{"compound": "ordered Mg₀.₆Hg₀.₄Se", "space_group": "I4̄m2, tetragonal", "method": "r²SCAN+rVV10", "energy above hull (E_hull) [meV atom⁻¹]": 32, "cohesive energy [eV per atom]": 3.00, "D_calc [g/cm3]": 5.31, "formation energy with SOC [eV per atom]": -0.958}